Computed values

| compound | space group | method | result |
|---|---|---|---|
| NaGe6 | Cmcm | LDA | cell volume 595.0 Å³; number of atoms in the cell 28 |
| Au2In3Sb | R3m | PET-OMAD-S (machine-learned potential) | cell volume (hexagonal axes) 430.9 Å³; number of atoms in the cell 18 |